According to r2SCAN with HSE06 band edges, oxygen-site fluorine (FO) in Li₂Mg₂(SO₄)₃ (space group Pbcn) (site 8d at 0.06 0.45 0.64) has a trap level Et − Ev (0/1−) of 3.88 eV and a trap depth Ec − Et (0/1−) of 3.89 eV. According to r2SCAN with HSE06 band edges, arsenic-site germanium (GeAs) in Hf₂RhIrAs₂ (space group Pm) (site 1b at 0.62 0.5 0.38) has a trap level Et − Ev (0/1−) of 0.01 eV and a trap depth Ec − Et (0/1−) of 0.55 eV. At the r2SCAN+rVV10 with HSE06 band edges level, a hydrogen interstitial defect (Hᵢ) in Sn(IO₃)₄ (space group P1̄) (remark: further charges may be stable) shows a trap level Et − Ev (1+/1−) of 2.78 eV and a trap depth Ec − Et (1+/1−) of 1.43 eV. According to hybrid DFT (HSE06), Sb on Ge's site in GeSiS4 (space group I-4) has a trap level Et − Ev (1+/0) of 1.94 eV, a trap depth Ec − Et (1+/0) of 1.64 eV, a trap level Et − Ev (0/1−) of 2.15 eV and a trap depth Ec − Et (0/1−) of 1.43 eV. According to r2SCAN with HSE06 band edges, a beryllium interstitial (Beᵢ) in MgBeSe₂ (space group I4̄2d) has a trap level Et − Ev (2+/0) of 2.50 eV and a trap depth Ec − Et (2+/0) of 1.14 eV. At the hybrid DFT (HSE06) level, F on O's site next to La on Hf's site in HfSiO4 (space group I41/amd) shows a trap level Et − Ev (1+/0) of 0.26 eV and a trap depth Ec − Et (1+/0) of 6.98 eV. According to hybrid DFT (HSE06), Mg on Li's site in Li3HoSb2 (space group P-3m1) (site 2d at 1/3 2/3 0.15) (remark: 4f levels left out) has a trap level Et − Ev (1+/0) of 0.14 eV and a trap depth Ec − Et (1+/0) of 0.00 eV. At the hybrid DFT (HSE06) level, aluminum-site germanium (GeAl) in alpha-Al₂O₃ shows a trap level Et − Ev (1+/1−) of 5.60 eV and a trap depth Ec − Et (1+/1−) of 2.51 eV.